Simulation summary

Task: estimate the HSE06 with spin-orbit coupling result for AgBiHgI<sub>6</sub> [P312, #149].
Answer: CB-edge spin splitting Δ<sub>c</sub> from HSE06 442 meV, HSE06+SOC band gap 0.42 eV, valence-band-edge spin splitting calculated with HSE06 106 meV, difference between the minimum direct gap and the fundamental gap (HSE06+SOC) 0.30 eV and valley splitting Δ<sub>v</sub> of the valence band edge at the HSE06 level 106 meV

Q: What does HSE06 with spin-orbit coupling give for NaTlPtSe<sub>2</sub> [Cmc2<sub>1</sub>, #36]?
A: The CB-edge spin splitting Δ<sub>c</sub> from HSE06 is 456 meV, the HSE06+SOC band gap is 0.51 eV, the HSE06 VB-edge uniaxial spin fraction is 92 %, the valence-band-edge spin splitting calculated with HSE06 is 61 meV, the linear spin-splitting coefficient at the valence band maximum (HSE06) is 0.54 eV Å and the difference between the minimum direct gap and the fundamental gap (HSE06+SOC) is 0.70 eV.

Task: estimate the HSE06 with spin-orbit coupling result for LiW2N4H3 [P3m1].
Answer: CB-edge spin splitting Δ<sub>c</sub> from HSE06 34 meV, HSE06+SOC band gap 1.22 eV, valence-band-edge spin splitting calculated with HSE06 504 meV, difference between the minimum direct gap and the fundamental gap (HSE06+SOC) 0.52 eV and valley splitting Δ<sub>v</sub> of the valence band edge at the HSE06 level 504 meV

Q: What does HSE06 with spin-orbit coupling give for corderoite (Hg3S2Cl2) [I213]?
A: The CB-edge spin splitting Δ<sub>c</sub> from HSE06 is 0.000 meV, the HSE06+SOC band gap is 3.07 eV, the valence-band-edge spin splitting calculated with HSE06 is 12 meV, the Rashba spin-orbit coupling parameter at the bottom of the conduction band in HSE06 is 0.04 eV Å, the difference between the minimum direct gap and the fundamental gap (HSE06+SOC) is 0.00 eV and the valley splitting Δ<sub>v</sub> of the valence band edge at the HSE06 level is 0.000 meV.
As measured, it has a band gap of 2.56 eV (indirect).